According to r2SCAN meta-GGA, CsEr2Cu3S5 (cesium erbium copper sulfide) in #63 has a Vzz(Cs) of 10.1 ×10²¹ V/m², a Cs-site field-gradient asymmetry parameter of 0.57, a Cs quadrupolar coupling constant CQ (absolute value) of 0.839 MHz and a highest Cs NQR frequency of 0.174 MHz. At the r²SCAN+rVV10 level, K2SrZrSe4 (potassium strontium zirconium selenide) in #10 shows a Vzz(Sr) of -2.99 ×10²¹ V/m², a Sr-site field-gradient asymmetry parameter of 0.88, a Sr quadrupolar coupling constant CQ (absolute value) of 22.1 MHz, a highest Sr NQR frequency of 3.44 MHz, a Vzz(Zr) of -7.45 ×10²¹ V/m² and a Zr-site field-gradient asymmetry parameter of 0.27. According to r²SCAN+rVV10, Hg2SBrCl in #12 has a Vzz(S) of -11.1 ×10²¹ V/m², a S-site field-gradient asymmetry parameter of 0.08, a S quadrupolar coupling constant CQ (absolute value) of 18.6 MHz, a highest S NQR frequency of 9.29 MHz, a Vzz(Br) of 42.4 ×10²¹ V/m² and a Br-site field-gradient asymmetry parameter of 0.13. According to r²SCAN+U, NiPt2O6 in P-31m has a Vzz(Ni) of -0.76 ×10²¹ V/m², a Ni-site field-gradient asymmetry parameter of 0.00, a Ni quadrupolar coupling constant CQ (absolute value) of 2.98 MHz, a highest Ni NQR frequency of 1.49 MHz, a Vzz(O) of -10.1 ×10²¹ V/m² and an O-site field-gradient asymmetry parameter of 0.28. According to r2SCAN meta-GGA, Ca2FeZnN (calcium iron zinc nitride) in #123 has a Vzz(Zn) of -1.34 ×10²¹ V/m², a Zn-site field-gradient asymmetry parameter of 0.00, a Zn quadrupolar coupling constant CQ (absolute value) of 3.94 MHz, a highest Zn NQR frequency of 1.18 MHz, a Vzz(N) of -1.05 ×10²¹ V/m² and a N-site field-gradient asymmetry parameter of 0.00. According to r²SCAN+U, Ba2FeTiO6 (barium iron titanium oxide) in #225 has a Vzz(Ti) of 0.67 ×10²¹ V/m², a Ti-site field-gradient asymmetry parameter of 0.00, a Ti quadrupolar coupling constant CQ (absolute value) of 4.01 MHz, a highest Ti NQR frequency of 0.860 MHz, a Vzz(O) of 11.9 ×10²¹ V/m² and an O-site field-gradient asymmetry parameter of 0.01. According to r2SCAN meta-GGA, Tl2CaP4O12 in #82 has a Vzz(Tl) of -8.35 ×10²¹ V/m², a Tl-site field-gradient asymmetry parameter of 0.56, a Vzz(Ca) of -0.34 ×10²¹ V/m², a Ca-site field-gradient asymmetry parameter of 0.00, a Ca quadrupolar coupling constant CQ (absolute value) of 0.332 MHz and a highest Ca NQR frequency of 0.071 MHz. According to r2SCAN meta-GGA, Zr4GaC2As in #187 has a Vzz(Ga) of -16.9 ×10²¹ V/m², a Ga-site field-gradient asymmetry parameter of 0.00, a Ga quadrupolar coupling constant CQ (absolute value) of 69.8 MHz, a highest Ga NQR frequency of 34.9 MHz, a Vzz(C) of 0.13 ×10²¹ V/m² and a C-site field-gradient asymmetry parameter of 0.00.